DFT results

Task: estimate the r²SCAN+rVV10 with HSE06 band edges result for Fm-3m NaI(100) on Pm-3m CsAu(110).
Answer: valence offset (film less substrate) -2.22 eV and conduction offset (film less substrate) 1.18 eV

Task: estimate the GGA-PBEsol result for SrIrRhS₆ (P312).
Answer: volume 19.8 Å³/atom

Q: What does r²SCAN+U give for Cs₆Cr₂O₇ (P2₁/c)?
A: The bulk over shear modulus is 2.41, the longitudinal sound speed is 3.31 km/s, the transverse sound speed is 1.71 km/s, the mean sound speed is 1.92 km/s, the Debye temperature is 199 K and the minimum lattice thermal conductivity is 0.46 W/(m K).

Q: What does r²SCAN give for Ti₆MoCo₅ (Immm)?
A: The volume is 13.7 Å³/atom.

Q: What does r²SCAN give for perovskite PrRhO₃ (at a temperature of 300 K)?
A: The cubic forces at classical thermal displacements percent of harmonic is 16, the four phonon percent of heat carrying phonons scattering is 7 and the tunnelling percent of conductivity is 5.

Task: estimate the r²SCAN+rVV10 result for Fd-3m MgAl2O4(110) on F-43m InSb(110).
Answer: work of separation 0.532 J/m², shortest distance across 2.17 Å and interface dipole -0.0363 eV

Q: What does r²SCAN+rVV10 give for I4/mmm SrGa4(103) on P4/nbm BaAl2Te4(100)?
A: The shortest distance across is 3.01 Å and the interface dipole is 0.0284 eV.

Q: What does r²SCAN give for FrMgGaF₆ (Imma)?
A: The mean Bader charge (Fr) is 0.96 e, the mean Bader charge (Mg) is 1.80 e, the mean Bader charge (Ga) is 2.22 e and the mean Bader charge (F) is -0.83 e.

Task: estimate the MACE-MPA-0 (machine-learned potential) result for V2Ni3 (Cmcm).
Answer: lowest optical phonon at the zone centre (negative if imaginary) 120.8 cm⁻¹

Q: What does HSE give for YLuN2 (P-3m1)?
A: The volume is 14.0 Å³/atom.

Q: What does r²SCAN+rVV10 give for C₂₉H₃₃BNO₂P (P1)?
A: The electron mass (at 20° from the normal to the ac plane) is 2.5 m_e, the electron mass (at 19° from c) is 4.8 m_e and the electron mass (at 21° from [1−11]) is 8.8 m_e.

Task: estimate the PET-OMat-S (machine-learned potential) result for TaPdAl (I4mm).
Answer: elastic constant C44 108.1 GPa, Poisson's ratio (Hill average) 0.304, longitudinal speed of sound in a polycrystal 4.972 km/s, transverse speed of sound in a polycrystal 2.640 km/s and elastic Debye temperature 350.6 K

Q: What does r²SCAN+rVV10 give for K3WS4 (Pnma)?
A: The energy above hull is 0.0 meV/atom, the cohesive energy is 4.09 eV/atom, the density is 3.19 g/cm³ and the formation energy with spin-orbit coupling is -1.150 eV/atom.

Q: What does r²SCAN+rVV10 give for a randomly substituted solid solution of HfSe₂.₂₅S₀.₇₅ (P2₁/m)?
A: The formation energy is -1.22 eV/atom.

Q: What does r²SCAN give for CdSc₂O₄ (Fd3̄m)?
A: The magnetic moment is 0.00 μB/atom.

Q: What does mBEEF give for Sr₄BaS₅ (I4/mmm)?
A: The calculated smallest direct gap is 3.193 eV.

Task: estimate the r²SCAN result for Cd in Cu at 700 K.
Answer: free energy of segregation to grain boundaries -0.491 eV, segregation energy at the deepest site -0.812 eV and volume added per dissolved atom 8.48 Å³

Task: estimate the GGA-PBEsol result for Al5N2P2Sb (R3m) (+2.25% uniaxial strain along [11-20], other dimensions held).
Answer: lowest optical phonon at the zone centre (negative if imaginary) 44.15 cm⁻¹

Task: estimate the r²SCAN+rVV10 result for the point defect Cu_Ni in NiBiTe (Pmn2₁) (1-in-8 replacement).
Answer: density of states within about 0.4 eV of the Fermi level 0.476 states/eV per atom

Task: estimate the r²SCAN+U result for Ti2(SO4)3 (P-1).
Answer: magnetic moment 0.12 μB/atom

Task: estimate the r²SCAN result for MgIn₅Sn (P4/mmm).
Answer: formation energy 0.01 eV/atom

Q: What does r²SCAN give for Ba₃CaZn₈ (P3m1)?
A: The states at the Fermi level per eV per atom of its element (Ba 5d) is 0.85, the states at the Fermi level per eV per atom of its element (Ca 3d) is 0.56 and the states at the Fermi level per eV per atom of its element (Zn 3d) is 0.007.

Q: What does r²SCAN give for HfTi₅Ru₄ (P4/mmm)?
A: The bulk modulus is 186 GPa.

Task: estimate the HSE03 result for BePb3S4 (I-42m).
Answer: calculated smallest direct gap 0.679 eV and hole mass (harmonic mean over directions) 0.466 m_e